Compound, Theory, Minimum distance across the interface d_min [Å], Interface dipole [eV]
cubic ScPt (110) on a rhombohedral GaBO3 (10-11) substrate, r²SCAN+rVV10, 2.05, 0.24